Compound; Symmetry; lab value; Method; Remark; Result
SrDyF5; C2/c; -; HSE06; 4f levels left out; calculated lowest direct bandgap 9.48 eV
SiC (silicon carbide); P-6m2; "SiC (4H, P63mc): electron mobility = 950 cm²/(V s) (300 K, drift mobility), electron mobility = 1000 cm²/(V s) (along c, 298 K, light doping, 1e14 cm-3); SiC (6H, P63mc): electron mobility = 400 cm²/(V s) (in the basal plane, 300 K, donor density 1e16 cm-3); SiC (phase not stated): hole mobility = 40 cm²/(V s) (300 K, drift mobility, purest material)"; PBEsol on HSE06 bands+SOC; -; "μ_n (directional avg., T = 300 K) 219.8 cm²/(V s); mobility of electrons within the basal plane at T = 300 K 287.9 cm²/(V s); c-axis electron mobility at 300 K 83.39 cm²/(V s); electron mobility along the stress direction at 300 K 83.39 cm²/(V s); mean transverse electron mobility (⊥ to the loading axis, 300 K) 287.9 cm²/(V s); isotropically averaged hole mobility (T = 300 K) 58.13 cm²/(V s)"
YbNiGe2; Immm; -; r2SCAN; -; "optical reflectivity R at 450 nm 45 %; optical reflectivity R at 550 nm 48 %; optical reflectivity R at 633 nm 51 %; optical reflectivity R at 650 nm 52 %"
Pd3Ag2Sn; Cmmm; -; r2SCAN; -; "stiffness matrix element C11 181 GPa; stiffness matrix element C12 94.6 GPa; stiffness matrix element C13 118 GPa; stiffness matrix element C22 178 GPa; stiffness matrix element C23 133 GPa; stiffness matrix element C33 176 GPa"